DFT results

formula & symmetry & case & functional & result \\
\hline
VRuPd & Cmc21 & - & r²SCAN & cell volume per atom 13.9 Å^3/atom \\
Li$_3$NbO$_4$ (trilithium niobate) & No. 31 & - & r²SCAN & self-trapping energy of the electron polaron 1.01 eV; self-trapped electron level depth 2.22 eV; depth of the self-trapped electron level on Nb 2.22 eV \\
Gd$_2$Pd$_2$O$_5$ & No. 84 & for T = 300 K & r²SCAN & phonon thermal conductivity along the a axis 5.8 W/m-K; lattice contribution to the b-axis thermal conductivity 5.8 W/m-K; κ$_L$ along c 8.2 W/m-K \\
K$_3$HgI$_3$ & No. 148 & - & r²SCAN+rVV10 & V$_{zz}$(K) -0.44 ×10²¹ V/m²; quadrupole asymmetry parameter for potassium 0.50; K quadrupolar coupling magnitude 0.645 MHz; frequency of the uppermost K NQR line 0.336 MHz; V$_{zz}$(I) -1.45 ×10²¹ V/m²; quadrupole asymmetry parameter for iodine 0.38 \\